DFT results

BAsO3 [Pbcm] / a learned potential, which relaxed it where DFT didn't / V (MLIP-relaxed) 12.29 Å^3/atom / formation energy from geometry optimization with a machine learning interatomic potential alone -1.959 eV atom⁻¹ / E_hull (ML potential only, no DFT relaxation) 75 meV per atom
SrLaAl4 [P4/nmm] / a learned potential, which relaxed it where DFT didn't / V (MLIP-relaxed) 24.97 Å^3/atom / formation energy from geometry optimization with a machine learning interatomic potential alone -0.364 eV atom⁻¹ / E_hull (ML potential only, no DFT relaxation) 59 meV per atom
Na2RuTaO6 [P21/c] / a learned potential, which relaxed it where DFT didn't / V (MLIP-relaxed) 11.14 Å^3/atom / formation energy from geometry optimization with a machine learning interatomic potential alone -2.057 eV atom⁻¹ / E_hull (ML potential only, no DFT relaxation) 34 meV per atom
K2AlH5 [P4/mmm] / the learned potential PET-MAD, at its own relaxed structure and not DFT's / V (MLIP-relaxed) 15.45 Å^3/atom / formation energy from geometry optimization with a machine learning interatomic potential alone -0.315 eV atom⁻¹ / E_hull (ML potential only, no DFT relaxation) -15 meV per atom
BaMn2O4 [Ama2] / a learned potential, which relaxed it where DFT didn't / V (MLIP-relaxed) 12.92 Å^3/atom / formation energy from geometry optimization with a machine learning interatomic potential alone -2.333 eV atom⁻¹ / E_hull (ML potential only, no DFT relaxation) 84 meV per atom
BeAlBO4 [Cc] / a learned potential, which relaxed it where DFT didn't / V (MLIP-relaxed) 7.95 Å^3/atom / formation energy from geometry optimization with a machine learning interatomic potential alone -2.933 eV atom⁻¹ / E_hull (ML potential only, no DFT relaxation) 196 meV per atom
Sr4Ni2V2O11 [R-3m] / a learned potential, which relaxed it where DFT didn't / V (MLIP-relaxed) 13.04 Å^3/atom / formation energy from geometry optimization with a machine learning interatomic potential alone -2.644 eV atom⁻¹ / E_hull (ML potential only, no DFT relaxation) 52 meV per atom
YZr2 [Cmcm] / a learned potential, which relaxed it where DFT didn't / V (MLIP-relaxed) 25.54 Å^3/atom / formation energy from geometry optimization with a machine learning interatomic potential alone 0.073 eV atom⁻¹ / E_hull (ML potential only, no DFT relaxation) 73 meV per atom
CaRh4Si3P3 [P-6m2] / a learned potential, which relaxed it where DFT didn't / V (MLIP-relaxed) 14.56 Å^3/atom / formation energy from geometry optimization with a machine learning interatomic potential alone -0.604 eV atom⁻¹ / E_hull (ML potential only, no DFT relaxation) 268 meV per atom
LiY2IrI2 [R-3m] / a learned potential, which relaxed it where DFT didn't / V (MLIP-relaxed) 27.37 Å^3/atom / formation energy from geometry optimization with a machine learning interatomic potential alone -1.091 eV atom⁻¹ / E_hull (ML potential only, no DFT relaxation) 102 meV per atom
Y2GaS2 [P4/nmm] / a learned potential, which relaxed it where DFT didn't / V (MLIP-relaxed) 21.17 Å^3/atom / formation energy from geometry optimization with a machine learning interatomic potential alone -1.815 eV atom⁻¹ / E_hull (ML potential only, no DFT relaxation) 92 meV per atom
Ta3CAs [Pnma] / a learned potential, which relaxed it where DFT didn't / V (MLIP-relaxed) 14.55 Å^3/atom / formation energy from geometry optimization with a machine learning interatomic potential alone -0.619 eV atom⁻¹ / E_hull (ML potential only, no DFT relaxation) 86 meV per atom
KLiGa2As2 [P-6m2] / the learned potential PET-MAD, at its own relaxed structure and not DFT's / V (MLIP-relaxed) 22.22 Å^3/atom / formation energy from geometry optimization with a machine learning interatomic potential alone -0.553 eV atom⁻¹ / E_hull (ML potential only, no DFT relaxation) 33 meV per atom
Zr4PN3 [R-3m] / a learned potential, which relaxed it where DFT didn't / V (MLIP-relaxed) 13.29 Å^3/atom / formation energy from geometry optimization with a machine learning interatomic potential alone -1.698 eV atom⁻¹ / E_hull (ML potential only, no DFT relaxation) 116 meV per atom
GdAlI6 [C2/m] / the learned potential PET-OMATPES, at its own relaxed structure and not DFT's / V (MLIP-relaxed) 56.20 Å^3/atom / formation energy from geometry optimization with a machine learning interatomic potential alone -1.137 eV atom⁻¹ / E_hull (ML potential only, no DFT relaxation) 78 meV per atom
Sc3Sb [Pm-3n] / a learned potential, which relaxed it where DFT didn't / V (MLIP-relaxed) 22.30 Å^3/atom / formation energy from geometry optimization with a machine learning interatomic potential alone -0.507 eV atom⁻¹ / E_hull (ML potential only, no DFT relaxation) 135 meV per atom